DFT results

Task: estimate the r²SCAN result for NaGeAs (P63mc).
Answer: Fröhlich energy-loss rate per hot electron 0.325 eV/ps, inverse polar-phonon emission rate of hot electrons 37.4 fs, m$_e$* (hot electrons) 0.276 mₑ, hot-hole −dE/dt from polar LO-phonon emission 0.422 eV/ps, inverse POP emission rate of hot holes 26.9 fs and hot-hole mass 0.465 mₑ